{"compound": "trigonal ScInGaAl₃P₆", "space_group": "P3, No. 143", "method": "GFN1-xTB (tight binding)", "Debye temperature derived from elastic moduli [K]": 340.1}
{"compound": "orthorhombic BeSiN₂", "system": "(010) in-plane biaxial strain of -0.5%", "method": "TASK", "hole effective mass (harmonic mean over directions) [mₑ]": 0.743}